Computed values

ordered CsI0.25Cl0.75 (space group Im-3m); LAK (remark: doubtful: it includes the strain energy of another functional's geometry); alloy formation enthalpy from the Pm-3m parent compounds CsCl and CsI: 49.91 meV atom⁻¹